WC predicts that A15 PtTi3 (remark: doubtful: it includes the strain energy of another functional's geometry) has a ΔE_f of -0.67 eV/atom.
r²SCAN+U predicts that LiFeCr4O8 (F-43m) has a ΔE_f of -2.29 eV/atom.
r²SCAN gives ordered YCu2Ga0.5Al1.5 (P-4m2) an unscreened plasma energy of the conduction electrons of 5.71 eV, a minimum unscreened plasma energy over polarizations of 5.06 eV, a position of the lowest plasmon resonance of 14.16 eV, a −Re(ε)/Im(ε) at a wavelength of 633 nm of 1.2, a solar absorptivity of the opaque material of 34 % and a visible light transmittance of a 10 nm film of 51 %.
PBEsol gives ZnGaYLa (F-43m) (fixed LaYGaAl cell) a λ_e-ph of 0.550 and an electron MFP at 300 K of 4.640 nm.